At the r²SCAN+rVV10 level, Ba$_{2}$PtSb$_{2}$ [C2/m, no. 12] shows an energy above the hull (EAH) of 30 meV/atom, a cohesive energy per atom of 4.34 eV per atom, a DOS at the Fermi level of 0.38 per eV per atom, an unrenormalised electronic heat capacity coefficient of 4.50 mJ/(mol K²), a D$_{calc}$ of 7.12 g/cm3 and a spin-orbit-corrected formation energy per atom of -1.096 eV per atom.
At the PBEsol+DMFT level, PdPtGe [P6$_{3}$mc, no. 186] shows an electronic specific-heat coefficient γ of 2.352 mJ/(mol K²).
At the r2SCAN meta-GGA level, In$_{4}$AsSb$_{3}$ [P$\bar{4}$m2, no. 115] shows a min. optical phonon freq. at Γ (imag. as negative) of 38.16 cm^-1, an average linear CTE at 300 K of 5.838 ppm/°C, a mode-averaged Grüneisen parameter at T = 300 K of 0.681, an isobaric heat capacity at 300 K of 193.36 J/(mol K) and an entropy S at T = 298.15 K of 339.76 J/(mol K).
According to r2SCAN meta-GGA, Ni$_{5}$Ga$_{3}$Ge$_{2}$ [Cmcm, no. 63] has an energy above the hull (EAH) of 3 meV/atom, a cohesive energy per atom of 4.30 eV per atom, a DOS at the Fermi level of 0.36 per eV per atom, an unrenormalised electronic heat capacity coefficient of 8.5 mJ/(mol K²) and a D$_{calc}$ of 8.42 g/cm3.
At the r²SCAN+rVV10 level, amorphous Zr60W40 oxide (remark: a learned potential made the glass) shows a vibrational entropy (300 K) of 2.42 k_B per atom and a zero-point energy (ZPE) of 71.7 meV/atom.
According to DFT (PBEsol), GaAlSb2 [R3m] (remark: doubtful: differences from other cells or methods may come from unequal k-meshes, smearings or other settings) has an average linear CTE at 300 K of 5.624 ppm/°C, a CTE perpendicular to c at 300 K of 5.541 ppm/°C, a CTE ∥ c at 300 K of 5.790 ppm/°C, a mode-averaged Grüneisen parameter at T = 300 K of 0.668 and an entropy S at T = 298.15 K of 143.00 J/(mol K).
According to r2SCAN meta-GGA, UAm$_{2}$N$_{4}$ [Pbam, no. 55] has an energy above the hull (EAH) of 0.0 meV/atom, a cohesive energy per atom of 5.61 eV per atom, a DOS at the Fermi level of 0.96 per eV per atom, an unrenormalised electronic heat capacity coefficient of 15.75 mJ/(mol K²), a D$_{calc}$ of 12.47 g/cm3 and a spin-orbit-corrected formation energy per atom of -1.539 eV per atom.
At the r2SCAN meta-GGA level, Rh$_{2}$PtBi$_{4}$ [Fdd2, no. 43] shows an energy above the hull (EAH) of 46 meV/atom, a cohesive energy per atom of 3.85 eV per atom, a DOS at the Fermi level of 0.67 per eV per atom, an unrenormalised electronic heat capacity coefficient of 10.99 mJ/(mol K²), a D$_{calc}$ of 12.34 g/cm3 and a spin-orbit-corrected formation energy per atom of -0.107 eV per atom.
According to r²SCAN+rVV10, Cs2Cu2CrTe4 [C2/m] has an energy above the hull (EAH) of 9 meV/atom, a cohesive energy per atom of 3.27 eV per atom, a DOS at the Fermi level of 0.30 per eV per atom, an unrenormalised electronic heat capacity coefficient of 6.30 mJ/(mol K²), a D$_{calc}$ of 5.94 g/cm3 and a spin-orbit-corrected formation energy per atom of -0.644 eV per atom.
According to r2SCAN meta-GGA, Mn2Pd8Pt [C2/m] has an energy above the hull (EAH) of 35 meV/atom, a cohesive energy per atom of 4.35 eV per atom, a DOS at the Fermi level of 0.94 per eV per atom, an unrenormalised electronic heat capacity coefficient of 24.3 mJ/(mol K²), a D$_{calc}$ of 11.72 g/cm3 and a spin-orbit-corrected formation energy per atom of -0.263 eV per atom.
According to PBEsol+DMFT, SrScRu$_{2}$Ge$_{2}$ [P4mm, no. 99] has an electronic specific-heat coefficient γ of 8.586 mJ/(mol K²).
At the PBEsol+DMFT level, B2 CoGa shows an electronic specific-heat coefficient γ of 3.758 mJ/(mol K²).